{"compound": "triclinic LaCu3O6", "space_group": "P-1", "method": "DFT (r2SCAN)", "volume of the conventional unit cell (40 atoms) [Å³]": 493.6}
{"compound": "tetragonal La9In2Ga", "space_group": "P4/mmm", "method": "DFT (r2SCAN)", "volume of the conventional unit cell (12 atoms) [Å³]": 382.4, "volume per atom [Å³]": 31.87}
{"compound": "monoclinic Sc5GaN6", "space_group": "P2/m", "method": "hybrid DFT (HSE06)", "volume of the conventional unit cell (12 atoms) [Å³]": 132.0}
{"compound": "tetragonal Zr7Sn", "space_group": "P4/mmm", "method": "DFT-LDA", "volume of the conventional unit cell (Z = 1) [Å³]": 170.8}